r²SCAN run on Ca2Ni3Si5 (Ibam) finished: small-sphere absorption in water over the 400–700 nm range = 19 μm²/μm³, small-sphere absorption in water over the 700–1350 nm range = 7.0 μm²/μm³
r²SCAN run on MoP (Pnma) finished: small-sphere absorption in water over the 400–700 nm range = 12 μm²/μm³, small-sphere absorption in water over the 700–1350 nm range = 3.8 μm²/μm³
r2SCAN+rVV10 run on 1T-vanadium disulfide (P-3m1, No. 164) finished: small-sphere absorption in water over the 400–700 nm range = 16 μm²/μm³, small-sphere absorption in water over the 700–1350 nm range = 5.6 μm²/μm³
r²SCAN run on cubic YSc6Se8 (Fm-3m, No. 225) finished: small-sphere absorption in water over the 400–700 nm range = 10 μm²/μm³, small-sphere absorption in water over the 700–1350 nm range = 30 μm²/μm³
r²SCAN run on monoclinic HgZnF5 (C2/c, No. 15) finished: small-sphere absorption in water over the 400–700 nm range = 23 μm²/μm³, small-sphere absorption in water over the 700–1350 nm range = 18 μm²/μm³
r²SCAN run on orthorhombic Pt2InGe (Pbcm, No. 57) finished: small-sphere absorption in water over the 400–700 nm range = 17 μm²/μm³, small-sphere absorption in water over the 700–1350 nm range = 6.7 μm²/μm³
r²SCAN run on Ba2Ge3 (Cmcm) finished: small-sphere absorption in water over the 400–700 nm range = 14 μm²/μm³, small-sphere absorption in water over the 700–1350 nm range = 10 μm²/μm³
r²SCAN run on Tb2Pd2Pb (P4/mbm) finished: small-sphere absorption in water over the 400–700 nm range = 15 μm²/μm³, small-sphere absorption in water over the 700–1350 nm range = 6.3 μm²/μm³
r²SCAN run on rhombohedral Ni3InSnS2 (R-3m, No. 166) finished: small-sphere absorption in water over the 400–700 nm range = 16 μm²/μm³, small-sphere absorption in water over the 700–1350 nm range = 8.1 μm²/μm³
r²SCAN run on orthorhombic Hf2IrSi2 (Immm, No. 71) finished: small-sphere absorption in water over the 400–700 nm range = 15 μm²/μm³, small-sphere absorption in water over the 700–1350 nm range = 4.7 μm²/μm³
r²SCAN run on LaPd2Al3 (P6/mmm) finished: small-sphere absorption in water over the 400–700 nm range = 21 μm²/μm³, small-sphere absorption in water over the 700–1350 nm range = 8.0 μm²/μm³
r²SCAN run on orthorhombic Hf6RuRh5 (Cmmm, No. 65) finished: small-sphere absorption in water over the 400–700 nm range = 19 μm²/μm³, small-sphere absorption in water over the 700–1350 nm range = 7.0 μm²/μm³